Computed values

Calculations on Ca3As2 in R-3c with r2SCAN+rVV10 yield an EFG tensor eigenvalue Vzz for Ca of 3.88 ×10²¹ V/m², an asymmetry parameter of the electric field gradient at Ca of 0.26, a Ca quadrupolar coupling magnitude of 3.83 MHz, a max. NQR freq. (Ca) of 0.815 MHz, an EFG tensor eigenvalue Vzz for As of 1.12 ×10²¹ V/m² and an asymmetry parameter of the electric field gradient at As of 0.00.
Calculations on AlCu₄ in P2₁3, #198 with DFT-r2SCAN yield an EFG tensor eigenvalue Vzz for Al of 0.46 ×10²¹ V/m², an asymmetry parameter of the electric field gradient at Al of 0.00, an Al quadrupolar coupling magnitude of 1.62 MHz and a max. NQR freq. (Al) of 0.485 MHz.
With DFT-r2SCAN, we obtain for rubidium niobate in P4mm, #99 an EFG tensor eigenvalue Vzz for Rb of -0.74 ×10²¹ V/m², an asymmetry parameter of the electric field gradient at Rb of 0.00, a Rb quadrupolar coupling magnitude of 2.37 MHz, a max. NQR freq. (Rb) of 1.19 MHz, an EFG tensor eigenvalue Vzz for Nb of 14.2 ×10²¹ V/m² and an asymmetry parameter of the electric field gradient at Nb of 0.00.
With DFT-r2SCAN, we obtain for Au₆Pd₂Hf in C2/m, #12 an EFG tensor eigenvalue Vzz for Hf of 6.09 ×10²¹ V/m², a Hf quadrupolar coupling magnitude of 496 MHz, a max. NQR freq. (Hf) of 104 MHz, an EFG tensor eigenvalue Vzz for Pd of -4.40 ×10²¹ V/m² and an asymmetry parameter of the electric field gradient at Pd of 0.07.
With DFT-r2SCAN, we obtain for Zn₃Rh₂Sr in P6/mmm, #191 an EFG tensor eigenvalue Vzz for Zn of 7.60 ×10²¹ V/m², an asymmetry parameter of the electric field gradient at Zn of 0.14, a Zn quadrupolar coupling magnitude of 22.4 MHz and a max. NQR freq. (Zn) of 6.70 MHz.
With r2SCAN+rVV10, we obtain for ZrTl₂Se₃ in P2₁/m, #11 an EFG tensor eigenvalue Vzz for Zr of -1.53 ×10²¹ V/m², an asymmetry parameter of the electric field gradient at Zr of 0.25, a Zr quadrupolar coupling magnitude of 6.50 MHz and a max. NQR freq. (Zr) of 1.93 MHz.
Calculations on AlTlSiO₄ in Pnma, #62 with DFT-r2SCAN yield an EFG tensor eigenvalue Vzz for Si of 0.83 ×10²¹ V/m² and an asymmetry parameter of the electric field gradient at Si of 0.91.
Calculations on Cu₂Pd₅V in Pbam, #55 with DFT-r2SCAN yield an EFG tensor eigenvalue Vzz for V of 2.04 ×10²¹ V/m², an asymmetry parameter of the electric field gradient at V of 0.99, a V quadrupolar coupling magnitude of 2.56 MHz, a max. NQR freq. (V) of 0.491 MHz, an EFG tensor eigenvalue Vzz for Cu of -1.47 ×10²¹ V/m² and an asymmetry parameter of the electric field gradient at Cu of 0.12.
With DFT-r2SCAN, we obtain for NiMnAs in P-62m, #189 an EFG tensor eigenvalue Vzz for Mn of 1.46 ×10²¹ V/m², an asymmetry parameter of the electric field gradient at Mn of 0.86, a Mn quadrupolar coupling magnitude of 11.6 MHz, a max. NQR freq. (Mn) of 3.15 MHz, an EFG tensor eigenvalue Vzz for Ni of 1.42 ×10²¹ V/m² and an asymmetry parameter of the electric field gradient at Ni of 0.03.
Calculations on IrHf₄Si in P4/mcc, #124 with DFT-r2SCAN yield an EFG tensor eigenvalue Vzz for Si of 4.62 ×10²¹ V/m² and an asymmetry parameter of the electric field gradient at Si of 0.00.
Calculations on Ga₄Cu₄Sr₃ in I-43m, #217 with DFT-r2SCAN yield an EFG tensor eigenvalue Vzz for Sr of -8.50 ×10²¹ V/m², an asymmetry parameter of the electric field gradient at Sr of 0.00, a Sr quadrupolar coupling magnitude of 62.7 MHz, a max. NQR freq. (Sr) of 10.4 MHz, an EFG tensor eigenvalue Vzz for Cu of -0.82 ×10²¹ V/m² and an asymmetry parameter of the electric field gradient at Cu of 0.00.
Calculations on Cu₃GeTe₄ in Pmn2₁, #31 with r2SCAN+rVV10 yield an EFG tensor eigenvalue Vzz for Ge of -0.50 ×10²¹ V/m², an asymmetry parameter of the electric field gradient at Ge of 0.52, a Ge quadrupolar coupling magnitude of 2.39 MHz and a max. NQR freq. (Ge) of 0.389 MHz.
With DFT-r2SCAN, we obtain for CaSn3(P2O7)2 in P21/c an EFG tensor eigenvalue Vzz for Ca of -4.55 ×10²¹ V/m², an asymmetry parameter of the electric field gradient at Ca of 0.57, a Ca quadrupolar coupling magnitude of 4.49 MHz and a max. NQR freq. (Ca) of 0.930 MHz.
With DFT-r2SCAN, we obtain for SrGeO₄H₂ in I-42d, #122 an EFG tensor eigenvalue Vzz for Sr of 0.084 ×10²¹ V/m², an asymmetry parameter of the electric field gradient at Sr of 0.00, a Sr quadrupolar coupling magnitude of 0.620 MHz, a max. NQR freq. (Sr) of 0.103 MHz, an EFG tensor eigenvalue Vzz for Ge of -1.04 ×10²¹ V/m² and an asymmetry parameter of the electric field gradient at Ge of 0.00.
With DFT-r2SCAN, we obtain for SrPbTeO6 in P-31c an EFG tensor eigenvalue Vzz for Te of 2.34 ×10²¹ V/m², an asymmetry parameter of the electric field gradient at Te of 0.00, an EFG tensor eigenvalue Vzz for O of 10.2 ×10²¹ V/m², an asymmetry parameter of the electric field gradient at O of 0.97, an O quadrupolar coupling magnitude of 6.32 MHz and a max. NQR freq. (O) of 1.68 MHz.
Calculations on CrWB in Pnma, #62 with DFT-r2SCAN yield an EFG tensor eigenvalue Vzz for W of 5.45 ×10²¹ V/m², an asymmetry parameter of the electric field gradient at W of 0.40, an EFG tensor eigenvalue Vzz for Cr of 2.14 ×10²¹ V/m², an asymmetry parameter of the electric field gradient at Cr of 0.17, a Cr quadrupolar coupling magnitude of 7.77 MHz and a max. NQR freq. (Cr) of 3.90 MHz.